## Ti3Ga (Cmcm)
GGA-PBEsol results
unit cell volume: 250.8 Å³
number of formula units Z: 4

## Al₃Co₄V (P4/mmm)
GGA-PBEsol results
unit cell volume: 90.98 Å³
number of atoms in the cell: 8
volume per atom: 11.37 Å³

## In₄AuNi₃ (Im3̄m)
r²SCAN+rVV10 results
unit cell volume: 258.7 Å³
number of formula units Z: 2

## PtTiZrSe₆ (P3m1)
BEEF-vdW results
unit cell volume (Z = 1): 230.1 Å³